Calculated properties

Q: What does r2SCAN with spin–orbit coupling give for p-type transport in orthorhombic Al₅O₃N₃ (Pmm2)?
A: The Seebeck coefficient at 300 K (doping 1e+18 per cm³) is 730 μV/K, the Seebeck coefficient at 300 K (doping 1e+19 per cm³) is 531 μV/K, the Seebeck coefficient at 300 K (doping 1e+20 per cm³) is 331 μV/K and the Seebeck coefficient at 300 K (doping 1e+21 per cm³) is 121 μV/K.